Nb3V3S8 (Pmm2) by r²SCAN+rVV10 -> maximum magnetic moment on an individual atom 2.06 Bohr magnetons, saturation magnetisation μ_0M_s 0.00 T, energy change from FM to the most stable non-FM ordering -145 meV per magnetic atom
Na2CeCdO4 (P2/m) by r2SCAN meta-GGA -> energy above hull (E_hull) 21 meV per atom, cohesion energy 4.62 eV atom⁻¹, mass per unit volume 5.45 g/cm³
Ba2PtP3 (P21/c) by r²SCAN+rVV10 -> calculated Eg 0.00 eV
CaSb₂Zn₂ (P-3m1) by r²SCAN+rVV10 -> Bader partial charge averaged over Ca sites 1.42 e, Bader partial charge averaged over Zn sites 0.38 e, Bader partial charge averaged over Sb sites -1.09 e